DFT results

Calculations on CaHf2Zr3N6 in C2/m with DFT (r2SCAN) yield a G-modulus of 170 GPa, a Young's modulus E of 413 GPa, a transverse contraction ratio of 0.21, a calculated density of 8.59 g/cm3, a B of 239 GPa and an elastic anisotropy index Aᵁ of 0.12.
Calculations on Zn on ZnTe(001) with r2SCAN with HSE06 band edges (remark: this method failed a lab check: a barrier's change between two contacts on one III–V crystal; this method failed a lab check: a barrier's change between two nitrides or other such compounds on Si or Ge) yield an electron barrier height of 0.971 eV and a hole barrier height of 0.988 eV.
With hybrid DFT (HSE06), we obtain for tetragonal EuTi2Ir2 in I4/mmm, no. 139 a mean atomic volume of 19.8 Å^3/atom.
With r2SCAN+rVV10, we obtain for orthorhombic Cs2BeCrS4 in Fddd, no. 70 a cesium 5p occupation number per atom of 6.0, a DOS-weighted average of E − E_VBM over occupied Cs 5p states of -8.25 eV, a chromium 3d occupation number per atom of 4.8, a DOS-weighted average of E − E_VBM over occupied Cr 3d states of -2.64 eV, a sulfur 3p occupation number per atom of 4.7 and a DOS-weighted average of E − E_VBM over occupied S 3p states of -2.56 eV.